HSE06 with spin–orbit coupling predicts that holes in InGa<sub>2</sub>Sb<sub>3</sub> in Cc, #9 has a Seebeck coefficient α for a doping density of 1e+18/cm³ at 600 K of 452 μV/K, a Seebeck coefficient α for a doping density of 1e+19/cm³ at 600 K of 288 μV/K and a Seebeck coefficient α for a doping density of 1e+20/cm³ at 600 K of 122 μV/K. HSE06 with spin–orbit coupling gives n-type conduction in Na<sub>3</sub>Rh(NO<sub>2</sub>)<sub>6</sub> (sodium hexanitritorhodate(III)) in R-3m, #166 (remark: The electrons are so heavy that they may hop rather than move in bands, which the calculation assumes) a Seebeck coefficient α for a doping density of 1e+18/cm³ at 600 K of -827 μV/K, a Seebeck coefficient α for a doping density of 1e+19/cm³ at 600 K of -629 μV/K, a Seebeck coefficient α for a doping density of 1e+20/cm³ at 600 K of -430 μV/K and a Seebeck coefficient α for a doping density of 1e+21/cm³ at 600 K of -228 μV/K. HSE06 with spin–orbit coupling predicts that n-type conduction in ThNiSn in F-43m, #216 has a Seebeck coefficient α for a doping density of 1e+18/cm³ at 600 K of -37 μV/K, a Seebeck coefficient α for a doping density of 1e+19/cm³ at 600 K of -164 μV/K, a Seebeck coefficient α for a doping density of 1e+20/cm³ at 600 K of -226 μV/K and a Seebeck coefficient α for a doping density of 1e+21/cm³ at 600 K of -78 μV/K. r2SCAN with spin–orbit coupling predicts that n-type conduction in Ag<sub>2</sub>ZnSiO<sub>4</sub> in I-4, #82 (remark: The undoped crystal's own electrons and holes change the coefficient by 10 μV/K or more up to 10¹⁸ per cm³ at 900 K, and the second set's often at heavier doping and lower temperature too. Those values hang on the gap, and on giving electrons and holes the same relaxation time. r2SCAN usually makes a gap too narrow. HSE06 gives these bands a gap of 2.06 eV) has a Seebeck coefficient α for a doping density of 1e+18/cm³ at 600 K of -442 μV/K, a Seebeck coefficient α for a doping density of 1e+19/cm³ at 600 K of -250 μV/K and a Seebeck coefficient α for a doping density of 1e+20/cm³ at 600 K of -92 μV/K. HSE06 with spin–orbit coupling gives holes in CuSnIrS<sub>4</sub> in Imma, #74 a Seebeck coefficient α for a doping density of 1e+18/cm³ at 600 K of 675 μV/K, a Seebeck coefficient α for a doping density of 1e+19/cm³ at 600 K of 477 μV/K, a Seebeck coefficient α for a doping density of 1e+20/cm³ at 600 K of 282 μV/K and a Seebeck coefficient α for a doping density of 1e+21/cm³ at 600 K of 111 μV/K. HSE06 with spin–orbit coupling predicts that n-type conduction in Pd<sub>3</sub>TlH in Pm-3m, #221 has a Seebeck coefficient α for a doping density of 1e+18/cm³ at 600 K of 15 μV/K, a Seebeck coefficient α for a doping density of 1e+19/cm³ at 600 K of 15 μV/K, a Seebeck coefficient α for a doping density of 1e+20/cm³ at 600 K of 15 μV/K and a Seebeck coefficient α for a doping density of 1e+21/cm³ at 600 K of 10 μV/K. r2SCAN with spin–orbit coupling gives holes in Sr<sub>2</sub>PdZrO<sub>6</sub> in P2<sub>1</sub>/c, #14 (remark: The undoped crystal's own electrons and holes change the coefficient by 10 μV/K or more up to 10¹⁸ per cm³ at 900 K, and the second set's often at heavier doping and lower temperature too. Those values hang on the gap, and on giving electrons and holes the same relaxation time. r2SCAN usually makes a gap too narrow. HSE06 gives these bands a gap of 2.92 eV) a Seebeck coefficient α for a doping density of 1e+18/cm³ at 600 K of 837 μV/K, a Seebeck coefficient α for a doping density of 1e+19/cm³ at 600 K of 639 μV/K, a Seebeck coefficient α for a doping density of 1e+20/cm³ at 600 K of 441 μV/K and a Seebeck coefficient α for a doping density of 1e+21/cm³ at 600 K of 245 μV/K. HSE06 with spin–orbit coupling gives n-type conduction in Cu<sub>2</sub>BeGeTe<sub>4</sub> in I-4, #82 a Seebeck coefficient α for a doping density of 1e+18/cm³ at 600 K of -464 μV/K, a Seebeck coefficient α for a doping density of 1e+19/cm³ at 600 K of -301 μV/K, a Seebeck coefficient α for a doping density of 1e+20/cm³ at 600 K of -143 μV/K and a Seebeck coefficient α for a doping density of 1e+21/cm³ at 600 K of -59 μV/K. HSE06 with spin–orbit coupling predicts that n-type conduction in BaP<sub>4</sub>Te<sub>2</sub> in Pnma, #62 has a Seebeck coefficient α for a doping density of 1e+18/cm³ at 600 K of -548 μV/K, a Seebeck coefficient α for a doping density of 1e+19/cm³ at 600 K of -354 μV/K, a Seebeck coefficient α for a doping density of 1e+20/cm³ at 600 K of -187 μV/K and a Seebeck coefficient α for a doping density of 1e+21/cm³ at 600 K of -89 μV/K. r2SCAN with spin–orbit coupling gives electrons in CsKNa2Li12Si4O16 in I4/m a Seebeck coefficient α for a doping density of 1e+18/cm³ at 600 K of -505 μV/K, a Seebeck coefficient α for a doping density of 1e+19/cm³ at 600 K of -309 μV/K and a Seebeck coefficient α for a doping density of 1e+20/cm³ at 600 K of -132 μV/K. HSE06 with spin–orbit coupling gives electrons in BaAl2Te4 in Cccm a Seebeck coefficient α for a doping density of 1e+18/cm³ at 600 K of -436 μV/K, a Seebeck coefficient α for a doping density of 1e+19/cm³ at 600 K of -243 μV/K and a Seebeck coefficient α for a doping density of 1e+20/cm³ at 600 K of -89 μV/K. HSE06 with spin–orbit coupling gives free carriers (electrons) in ZnAg2GeS4 in Pmn2_1, No. 31 a Seebeck coefficient α for a doping density of 1e+18/cm³ at 600 K of -385 μV/K, a Seebeck coefficient α for a doping density of 1e+19/cm³ at 600 K of -197 μV/K and a Seebeck coefficient α for a doping density of 1e+20/cm³ at 600 K of -65 μV/K. r2SCAN with spin–orbit coupling gives n-type conduction in IrSe<sub>2</sub> (iridium diselenide) in Pnma, #62 (remark: The undoped crystal's own electrons and holes change the coefficient by 10 μV/K or more up to 10²¹ per cm³ at 300 K, up to 10²¹ at 600 K and up to 10²¹ at 900 K, and the second set's often at heavier doping and lower temperature too. Those values, of which some even have their sign reversed, hang on the overlap, and on giving electrons and holes the same relaxation time. r2SCAN can close a real gap. HSE06 gives these bands no gap) a Seebeck coefficient α for a doping density of 1e+18/cm³ at 600 K of 18 μV/K, a Seebeck coefficient α for a doping density of 1e+19/cm³ at 600 K of 18 μV/K, a Seebeck coefficient α for a doping density of 1e+20/cm³ at 600 K of 15 μV/K and a Seebeck coefficient α for a doping density of 1e+21/cm³ at 600 K of -13 μV/K. r2SCAN with spin–orbit coupling predicts that holes in Sr<sub>6</sub>Y<sub>2</sub>Ga<sub>4</sub>O<sub>15</sub> in C2, #5 (remark: The holes are so heavy that they may hop rather than move in bands, which the calculation assumes) has a Seebeck coefficient α for a doping density of 1e+18/cm³ at 600 K of 826 μV/K, a Seebeck coefficient α for a doping density of 1e+19/cm³ at 600 K of 628 μV/K, a Seebeck coefficient α for a doping density of 1e+20/cm³ at 600 K of 430 μV/K and a Seebeck coefficient α for a doping density of 1e+21/cm³ at 600 K of 234 μV/K. r2SCAN with spin–orbit coupling predicts that holes in NaYGeO4 in Pnma has a Seebeck coefficient α for a doping density of 1e+18/cm³ at 600 K of 762 μV/K, a Seebeck coefficient α for a doping density of 1e+19/cm³ at 600 K of 563 μV/K, a Seebeck coefficient α for a doping density of 1e+20/cm³ at 600 K of 365 μV/K and a Seebeck coefficient α for a doping density of 1e+21/cm³ at 600 K of 169 μV/K. HSE06 with spin–orbit coupling gives n-type conduction in InPSeS<sub>3</sub> in P1, #1 a Seebeck coefficient α for a doping density of 1e+18/cm³ at 600 K of -640 μV/K, a Seebeck coefficient α for a doping density of 1e+19/cm³ at 600 K of -443 μV/K, a Seebeck coefficient α for a doping density of 1e+20/cm³ at 600 K of -254 μV/K and a Seebeck coefficient α for a doping density of 1e+21/cm³ at 600 K of -107 μV/K. HSE06 with spin–orbit coupling gives n-type conduction in SrThBr<sub>6</sub> in Pmma, #51 a Seebeck coefficient α for a doping density of 1e+18/cm³ at 600 K of -645 μV/K, a Seebeck coefficient α for a doping density of 1e+19/cm³ at 600 K of -447 μV/K, a Seebeck coefficient α for a doping density of 1e+20/cm³ at 600 K of -252 μV/K and a Seebeck coefficient α for a doping density of 1e+21/cm³ at 600 K of -76 μV/K. r2SCAN with spin–orbit coupling predicts that n-type conduction in ordered PtSe<sub>0.25</sub>S<sub>0.75</sub> in P-4m2, #115 (remark: The undoped crystal's own electrons and holes change the coefficient by 10 μV/K or more up to 10¹⁸ per cm³ at 600 K and up to 10¹⁹ at 900 K, and the second set's often at heavier doping and lower temperature too. Those values hang on the gap, and on giving electrons and holes the same relaxation time. r2SCAN usually makes a gap too narrow. HSE06 gives these bands a gap of 1.44 eV) has a Seebeck coefficient α for a doping density of 1e+18/cm³ at 600 K of -324 μV/K, a Seebeck coefficient α for a doping density of 1e+19/cm³ at 600 K of -407 μV/K, a Seebeck coefficient α for a doping density of 1e+20/cm³ at 600 K of -224 μV/K and a Seebeck coefficient α for a doping density of 1e+21/cm³ at 600 K of -94 μV/K. r2SCAN with spin–orbit coupling gives holes in Zr<sub>3</sub>SnO<sub>8</sub> in P-43m, #215 a Seebeck coefficient α for a doping density of 1e+18/cm³ at 600 K of 883 μV/K, a Seebeck coefficient α for a doping density of 1e+19/cm³ at 600 K of 685 μV/K, a Seebeck coefficient α for a doping density of 1e+20/cm³ at 600 K of 486 μV/K and a Seebeck coefficient α for a doping density of 1e+21/cm³ at 600 K of 287 μV/K. r2SCAN with spin–orbit coupling gives n-type conduction in Lu<sub>2</sub>WO<sub>6</sub> in P2/c, #13 (remark: The electrons are so heavy that they may hop rather than move in bands, which the calculation assumes) a Seebeck coefficient α for a doping density of 1e+18/cm³ at 600 K of -782 μV/K, a Seebeck coefficient α for a doping density of 1e+19/cm³ at 600 K of -584 μV/K, a Seebeck coefficient α for a doping density of 1e+20/cm³ at 600 K of -386 μV/K and a Seebeck coefficient α for a doping density of 1e+21/cm³ at 600 K of -191 μV/K. HSE06 with spin–orbit coupling gives n-type conduction in Ag(C<sub>4</sub>H<sub>4</sub>N<sub>2</sub>)(NO<sub>2</sub>) in C2/c, #15 a Seebeck coefficient α for a doping density of 1e+18/cm³ at 600 K of -653 μV/K, a Seebeck coefficient α for a doping density of 1e+19/cm³ at 600 K of -456 μV/K, a Seebeck coefficient α for a doping density of 1e+20/cm³ at 600 K of -266 μV/K and a Seebeck coefficient α for a doping density of 1e+21/cm³ at 600 K of -120 μV/K. r2SCAN with spin–orbit coupling predicts that n-type conduction in Ba<sub>2</sub>MgSbAs in Cmc2<sub>1</sub>, #36 has a Seebeck coefficient α for a doping density of 1e+18/cm³ at 600 K of -494 μV/K, a Seebeck coefficient α for a doping density of 1e+19/cm³ at 600 K of -299 μV/K, a Seebeck coefficient α for a doping density of 1e+20/cm³ at 600 K of -132 μV/K and a Seebeck coefficient α for a doping density of 1e+21/cm³ at 600 K of -60 μV/K. r2SCAN with spin–orbit coupling gives n-type conduction in Sr<sub>3</sub>MgSb<sub>2</sub>O<sub>9</sub> in P-3m1, #164 a Seebeck coefficient α for a doping density of 1e+18/cm³ at 600 K of -430 μV/K, a Seebeck coefficient α for a doping density of 1e+19/cm³ at 600 K of -238 μV/K and a Seebeck coefficient α for a doping density of 1e+20/cm³ at 600 K of -85 μV/K. HSE06 with spin–orbit coupling predicts that n-type conduction in BiSc<sub>3</sub>(BO<sub>3</sub>)<sub>4</sub> in R32, #155 has a Seebeck coefficient α for a doping density of 1e+18/cm³ at 600 K of -752 μV/K, a Seebeck coefficient α for a doping density of 1e+19/cm³ at 600 K of -554 μV/K, a Seebeck coefficient α for a doping density of 1e+20/cm³ at 600 K of -357 μV/K and a Seebeck coefficient α for a doping density of 1e+21/cm³ at 600 K of -163 μV/K. HSE06 with spin–orbit coupling predicts that n-type conduction in BaCaSiS<sub>4</sub> in P2<sub>1</sub>/m, #11 has a Seebeck coefficient α for a doping density of 1e+18/cm³ at 600 K of -557 μV/K, a Seebeck coefficient α for a doping density of 1e+19/cm³ at 600 K of -360 μV/K, a Seebeck coefficient α for a doping density of 1e+20/cm³ at 600 K of -175 μV/K and a Seebeck coefficient α for a doping density of 1e+21/cm³ at 600 K of -53 μV/K. HSE06 with spin–orbit coupling predicts that n-type conduction in Sc<sub>2</sub>Te<sub>3</sub> (scandium(III) telluride) in C2/m, #12 has a Seebeck coefficient α for a doping density of 1e+18/cm³ at 600 K of -45 μV/K, a Seebeck coefficient α for a doping density of 1e+19/cm³ at 600 K of -285 μV/K, a Seebeck coefficient α for a doping density of 1e+20/cm³ at 600 K of -193 μV/K and a Seebeck coefficient α for a doping density of 1e+21/cm³ at 600 K of -55 μV/K. r2SCAN with spin–orbit coupling predicts that holes in Ba<sub>2</sub>HfSe<sub>2</sub>S<sub>2</sub> in I4/mmm, #139 (remark: The undoped crystal's own electrons and holes change the coefficient by 10 μV/K or more up to 10¹⁹ per cm³ at 900 K, and the second set's often at heavier doping and lower temperature too. Those values hang on the gap, and on giving electrons and holes the same relaxation time. r2SCAN usually makes a gap too narrow. HSE06 gives these bands a gap of 1.27 eV) has a Seebeck coefficient α for a doping density of 1e+18/cm³ at 600 K of 658 μV/K, a Seebeck coefficient α for a doping density of 1e+19/cm³ at 600 K of 463 μV/K, a Seebeck coefficient α for a doping density of 1e+20/cm³ at 600 K of 279 μV/K and a Seebeck coefficient α for a doping density of 1e+21/cm³ at 600 K of 128 μV/K. HSE06 with spin–orbit coupling gives n-type conduction in C<sub>3</sub>H<sub>10</sub>CaCl<sub>2</sub>N<sub>2</sub>O<sub>4</sub> in P-1, #2 (remark: The electrons are so heavy that they may hop rather than move in bands, which the calculation assumes) a Seebeck coefficient α for a doping density of 1e+18/cm³ at 600 K of -766 μV/K, a Seebeck coefficient α for a doping density of 1e+19/cm³ at 600 K of -568 μV/K, a Seebeck coefficient α for a doping density of 1e+20/cm³ at 600 K of -370 μV/K and a Seebeck coefficient α for a doping density of 1e+21/cm³ at 600 K of -173 μV/K. HSE06 with spin–orbit coupling predicts that holes in SrY2S4 in Pnma has a Seebeck coefficient α for a doping density of 1e+18/cm³ at 600 K of 606 μV/K, a Seebeck coefficient α for a doping density of 1e+19/cm³ at 600 K of 409 μV/K, a Seebeck coefficient α for a doping density of 1e+20/cm³ at 600 K of 220 μV/K and a Seebeck coefficient α for a doping density of 1e+21/cm³ at 600 K of 86 μV/K. HSE06 with spin–orbit coupling gives holes in Cu<sub>3</sub>VTe<sub>3</sub>S in R3m, #160 a Seebeck coefficient α for a doping density of 1e+18/cm³ at 600 K of 473 μV/K, a Seebeck coefficient α for a doping density of 1e+19/cm³ at 600 K of 279 μV/K, a Seebeck coefficient α for a doping density of 1e+20/cm³ at 600 K of 119 μV/K and a Seebeck coefficient α for a doping density of 1e+21/cm³ at 600 K of 72 μV/K. HSE06 with spin–orbit coupling predicts that n-type conduction in CdSiSb<sub>2</sub> in I-42d, #122 has a Seebeck coefficient α for a doping density of 1e+18/cm³ at 600 K of -405 μV/K, a Seebeck coefficient α for a doping density of 1e+19/cm³ at 600 K of -268 μV/K, a Seebeck coefficient α for a doping density of 1e+20/cm³ at 600 K of -167 μV/K and a Seebeck coefficient α for a doping density of 1e+21/cm³ at 600 K of -71 μV/K. r2SCAN with spin–orbit coupling predicts that holes in ErSeI in Pmmn has a Seebeck coefficient α for a doping density of 1e+18/cm³ at 600 K of 599 μV/K, a Seebeck coefficient α for a doping density of 1e+19/cm³ at 600 K of 405 μV/K, a Seebeck coefficient α for a doping density of 1e+20/cm³ at 600 K of 234 μV/K and a Seebeck coefficient α for a doping density of 1e+21/cm³ at 600 K of 99 μV/K.